Computed values

Fe at the Sn position (Fe_Sn) in kesterite CZTSe (in the growth environment that most promotes this defect) was studied in r2SCAN with HSE06 band edges (remark: further charges may be stable), where its formation energy with the Fermi level at midgap equals 0.66 eV.

Ba2NpF8 [C2/m] was studied in r2SCAN+U, where its total magnetic moment per atom equals 0.27 Bohr magnetons per atom.

Ni2Pd6B [Pmmm] (double counting: fixed, bands: pbesol, kelvin: 600) was studied in PBEsol+DMFT at 600 K with a fixed double counting, paramagnetic, where its theoretical paramagnetic-phase band gap from dynamical mean-field theory equals 0.0 eV, its largest screened local moment along one axis from paramagnetic DMFT equals 0.72 μB and its largest DMFT instantaneous local moment m_inst along the spin quantisation axis equals 1.08 μB.

Ba2CuAl [R3m] was studied in r2SCAN+rVV10, where its interband part of Im ε(ω) at a photon energy of 0.5 eV equals 38, its interband part of Im ε(ω) at a photon energy of 0.75 eV equals 41, its interband part of Im ε(ω) at a photon energy of 1 eV equals 36, its interband part of Im ε(ω) at a photon energy of 1.25 eV equals 28, its interband part of Im ε(ω) at a photon energy of 1.5 eV equals 18 and its interband part of Im ε(ω) at a photon energy of 2 eV equals 7.4.

Within r2SCAN+rVV10, the (0001) surface plane of CdI2-type tin diselenide (terminated by Se over Sn, from the bulk band edges) is found to have a surface electron affinity of 5.37 eV. In experiments on SnSe2 (P-3m1), the surface electron affinity is 5.18 eV (n-type).

SSr3Te2 [P-3m1, No. 164] (T/K = 300) was studied in r2SCAN+rVV10, where its lattice thermal conductivity (k_L) equals 4.0 W/m·K, its k_L (no isotope scattering) equals 4.1 W/m·K, its lattice thermal conductivity κ_L for 100 nm grains equals 2.9 W/m·K, its phonon thermal diffusivity equals 3.4 mm²/s, its isochoric volumetric heat capacity equals 1.20 MJ/(m³ K) and its anharmonic phonon linewidth as a percentage of phonon frequency (weighted by heat capacity) equals 1.3.

Within r²SCAN, La2O9Si3 [P63/m, No. 176] (T/K = 600) is found to have a lattice thermal conductivity along the a axis within a single 100 nm grain of 1.6 W/m·K, a lattice thermal conductivity κ_L of an individual 100 nm crystallite along the b axis of 1.6 W/m·K and a c-axis lattice thermal conductivity of a single 100 nm grain of 1.5 W/m·K.

The (100) surface plane of O3Sr2Zn [Pnma, No. 62] (terminated by Sr over O, from the bulk band edges) was studied in HSE06, where its surface electron affinity equals 0.55 eV.

Within r²SCAN, KCr3S3 [P63/m] is found to have a volume of 20.8 A^3/atom.

ZrAgAl [Cmcm] was studied in r²SCAN, where its volume equals 18.4 A^3/atom.

The (110) surface plane of NiPV [Pnma, No. 62] (terminated by P over Ni) was studied in r²SCAN, where its perpendicular relaxation of the outermost phosphorus atoms away from the slab's central plane equals -0.06 Å.

Br6OsRb [R-3m, No. 166] was studied in r2SCAN+rVV10, where its highest spin moment in any atom-centred sphere equals 1.66 μB.

Al7BN8 [Cm, No. 8] was studied in r²SCAN, where its max. phonon frequency equals 958 cm⁻¹, its highest longitudinal-optic mode frequency at the Brillouin zone centre equals 958 cm⁻¹, its phonon band centre equals 547 cm⁻¹, its Debye characteristic temperature from the first moment of the phonon spectrum equals 1050 K, its largest gap in the vibrational density of states (VDOS) equals 0 cm⁻¹ and its zero-point energy equals 101.8 meV/atom.

Ba3O9PuTi2 [P-3m1, No. 164] was studied in r2SCAN+U, where its per-atom electron population of the occupied Ti(3d) states equals 1.9, its occupied Ti 3d band center relative to the valence band maximum equals -3.55 eV, its per-atom electron population of the occupied O(2p) states equals 5.0 and its occupied O 2p band center relative to the valence band maximum equals -2.60 eV.

Within r2SCAN+rVV10, Na3I2Br [I4/mmm] is found to have an E_above_hull of 15 meV/atom, an E_coh of 2.86 eV/atom, a density of 3.65 g/cm^3 and an E_form (SOC) of -1.555 eV/atom.

AgKNaPS4 [I-4, No. 82] was studied in r²SCAN, where its average Bader charge of K equals 0.84 e, its average Bader charge of Na equals 0.86 e, its average Bader charge of Ag equals 0.43 e, its average Bader charge of P equals 1.54 e and its average Bader charge of S equals -0.92 e.

Within r²SCAN, TiWRu3Co2Ni [I212121] (at 2 GPa) is found to have a density of states within about 0.4 eV of the Fermi energy of 0.917 states/eV per atom.

Within r2SCAN with HSE06 band edges, a H interstitial (H_i) in β-antimony tetroxide is found to have a number of unpaired electrons in the +1 charge state of 0.00, a number of unpaired electrons in the 0 charge state of 1 and a number of unpaired electrons in the -1 charge state of 0.00.

Within AM05, Mg5RhZn [P4/mmm, No. 123] is found to have a c33 of 73.06 GPa, a c44 of 36.62 GPa, an isotropic Poisson ratio (VRH) of 0.287, a polycrystalline longitudinal sound velocity of 5.205 km/s, an aggregate shear-wave velocity V_S of 2.846 km/s and a Debye temperature Θ_D from the average sound velocity of 350.4 K.

The (11-20) surface of Sc2SbSe [R-3m] (9.9 Å film) was studied in HSE06, where its theoretical E_g equals 0.00 eV.

AgIn6Sn3 [P21/m, No. 11] was studied in r²SCAN, where its D(E_F) equals 0.40 per eV per atom.

Within HSE06, H5K3Pd [P4/mbm, No. 127] is found to have a theoretical smallest direct gap of 4.14 eV and a theoretical band gap with SOC of 4.13 eV.

Na2Ga2GeS6 [Fdd2] was studied in r²SCAN, where its first-neighbor distance r(Ge–S) equals 2.21 Å, its first-neighbor distance r(Ga–S) equals 2.25 Å and its first-neighbor distance r(Na–S) equals 2.81 Å.

The (11-1) surface plane of M′-type neodymium tantalate was studied in r²SCAN, where its specific surface energy equals 0.88 J/m^2.

Within HSE06, Br7CsPb2Rb2 [C2/m, No. 12] is found to have a theoretical smallest direct gap of 2.60 eV, a theoretical band gap with SOC of 1.62 eV and a theoretical lowest direct bandgap including spin-orbit interaction of 1.62 eV.

Within HSE06, BaAlV2O8 [P-3m1] is found to have a magnitude of the largest O magnetic moment within atomic spheres of 0.17 μB.

Within r²SCAN, CuPd4Sc5 [P4/mmm, No. 123] (remark: metallic, and in good metals electrons carry most of the heat) is found to have a Pugh's ratio B/G of 2.92, a longitudinal elastic wave velocity (v_l) of 5.02 km/s, a shear sound velocity of 2.43 km/s, an average acoustic velocity of 2.73 km/s, a Debye temperature of 312 K and an amorphous limit of the lattice thermal conductivity of 0.81 W/m·K.

Within r2SCAN+rVV10 shifted to the HSE06 gap, C6H9N3S [P-1, No. 2] is found to have a refractive index at 589 nm at 46° to the c axis of 1.64, a refractive index at 589 nm in a direction 29° from the b axis of 1.87 and a refractive index at 589 nm in a direction 35° from the a axis of 2.07.

Within r2SCAN+U, Cr2SnTeO8 [Cmmm] is found to have a max. phonon frequency of 801 cm⁻¹, a phonon band centre of 417 cm⁻¹, a Debye characteristic temperature from the first moment of the phonon spectrum of 800 K, a largest gap in the vibrational density of states (VDOS) of 53 cm⁻¹, a zero-point energy of 77.5 meV/atom and a constant-volume specific heat capacity at 298 K of 0.444 J/(g K).

Within r²SCAN, BaPdSi3 [I4mm, No. 107] is found to have a phonon free energy at 50 K of 34 meV/atom, a phonon free energy at 100 K of 31 meV/atom, a phonon free energy at 200 K of 13 meV/atom, a phonon free energy at 298 K of -14 meV/atom, a phonon free energy at 600 K of -142 meV/atom and a phonon free energy at 1000 K of -370 meV/atom.

Within HSE06, Ho at the Mo position (Ho_Mo) in molybdenum trioxide-II (remark: 4f levels left out) is found to have a (0/−1) CTL above the VBM of 2.31 eV, a (0/−1) CTL below the CBM of 1.23 eV, a (−1/−3) CTL above the VBM of 2.65 eV and a (−1/−3) CTL below the CBM of 0.89 eV.

Within r2SCAN+U, KLi6O6U [R-3m, No. 166] is found to have a shear modulus of 43.7 GPa, an E of 113 GPa, a Poisson coefficient of 0.29, a density of 4.49 g/cm^3, a bulk modulus −V(∂P/∂V) of 90.9 GPa and a Ranganathan–Ostoja-Starzewski anisotropy index of 1.3.